DFT results

r²SCAN run on CoRh3Si8 (space group P422) finished: unit-cell volume = 162.3 Å³, number of atoms in the cell = 12
r2SCAN+rVV10 run on AgBaSe₃Y (space group Cmcm, #63) finished: unit-cell volume = 640.3 Å³, number of atoms in the cell = 24
r2SCAN+U+rVV10 run on BiCrGeO₅ (space group Pnnm, #58) finished: unit-cell volume = 378.2 Å³, number of formula units Z = 4, volume per atom = 11.82 Å³
PET-OMAD-S (machine-learned potential) run on AuCs₂CuSSe (space group P1, #1) finished: unit-cell volume (6 atoms) = 212.1 Å³
r²SCAN run on Pd₃Sn (space group Pmmn, #59) finished: unit-cell volume = 128.0 Å³, number of atoms in the cell = 8
revPBE run on CsNaF2 (space group R-3m) finished: unit-cell volume (hexagonal axes) = 251.7 Å³, number of atoms in the cell = 12
HISS run on kesterite Ag₂GeS₄Zn (space group I-4, #82) finished: unit-cell volume = 344.0 Å³, number of atoms in the cell = 16, volume per atom = 21.50 Å³
r²SCAN run on Cr₃MoV₆ (space group Amm2, #38) finished: unit-cell volume = 256.3 Å³, number of formula units Z = 2
PBE+U run on weberite CoF₇GaNa₂ finished: unit-cell volume (Z = 4) = 577.3 Å³
HSE06 run on GaLaPdY (space group Amm2, #38) finished: unit-cell volume = 202.6 Å³, number of formula units Z = 2, volume per atom = 25.32 Å³
HSE06 run on AsAuBa₂ (space group Fm-3m, #225) finished: unit-cell volume = 510.2 Å³, number of atoms in the cell = 16, volume per atom = 31.88 Å³
r²SCAN run on IrMgPtZn (space group F-43m, #216) finished: unit-cell volume = 228.3 Å³, number of atoms in the cell = 16
PBE run on face-centered cubic tungsten finished: unit-cell volume = 65.81 Å³, number of atoms in the cell = 4
PBEsol run on CdLi₂Se₄Si (space group I-42m, #121) finished: unit-cell volume = 374.2 Å³, number of formula units Z = 2, volume per atom = 23.39 Å³
r²SCAN run on Be₄FeMn (space group P-3m1, #164) finished: unit-cell volume (Z = 2) = 107.3 Å³
PBEsol run on PdGaF6 (space group P-1) finished: unit-cell volume (Z = 1) = 98.10 Å³, volume per atom = 12.26 Å³
r²SCAN run on Hg₂TmZn (space group Fm-3m, #225) finished: unit-cell volume = 331.0 Å³, number of formula units Z = 4, volume per atom = 20.69 Å³
r²SCAN run on AuHfN (space group I4/mmm) finished: unit-cell volume = 194.0 Å³, number of atoms in the cell = 12, volume per atom = 16.17 Å³
MACE-MPA-0 (machine-learned potential) run on Cr₃Fe₅Mn₃Si₅ (space group R3m, #160) finished: unit-cell volume (hexagonal axes) = 535.3 Å³, number of formula units Z = 3
PBEsol run on Al₅Cu₃IrNi (space group P4mm, #99) finished: unit-cell volume (Z = 1) = 127.4 Å³
PBE run on GaIrLiNb (space group F-43m, #216) finished: unit-cell volume = 233.8 Å³, number of atoms in the cell = 16
PBE+D3(BJ) run on Ta2Nb2S5Te3 (space group Cm) finished: unit-cell volume (24 atoms) = 508.2 Å³, volume per atom = 21.18 Å³
r²SCAN run on Al₆ScZr (space group Fm-3m, #225) finished: unit-cell volume (Z = 4) = 545.6 Å³
HSE06 run on BiCuLi₂S₄ (space group I-42m, #121) finished: unit-cell volume = 343.5 Å³, number of formula units Z = 2, volume per atom = 21.47 Å³
PBEsol run on HgSnSr₂ (space group P4/mmm, #123) finished: unit-cell volume (Z = 1) = 125.1 Å³
BEEF-vdW run on HfS₆SnZr (space group P3m1, #156) finished: unit-cell volume (Z = 1) = 223.1 Å³
PBEsol run on BiCl₆Na (space group R-3m, #166) finished: unit-cell volume (hexagonal axes, Z = 3) = 778.3 Å³
HSE06 run on Ba₃CaCr₄O₃₂P₈ (space group C2, #5) finished: unit-cell volume = 1251 Å³, number of atoms in the cell = 96
OFR2 run on HfTe (space group P-6m2, #187) finished: unit-cell volume = 45.71 Å³, number of atoms in the cell = 2, volume per atom = 22.86 Å³
BLYP run on cristobalite-type boron phosphate (space group I-4, #82) finished: unit-cell volume (12 atoms) = 136.0 Å³, volume per atom = 11.33 Å³
r2SCAN+rVV10 run on MgAl2Se4 (space group R-3m) finished: unit-cell volume (hexagonal axes, Z = 3) = 501.9 Å³, volume per atom = 23.90 Å³
r²SCAN run on Au₆Cs₅ (space group Cmmm, #65) finished: unit-cell volume = 839.3 Å³, number of formula units Z = 2